{"compound": "AlScN2", "space_group": "No. 123", "method": "RPBE", "unit-cell volume [Å³]": 41.62, "number of formula units Z": 1}